Calculated properties

Task: estimate the GGA-PBEsol result for NiAs-type magnesium selenide.
Answer: energy relative to the rocksalt structure 8.83 meV/atom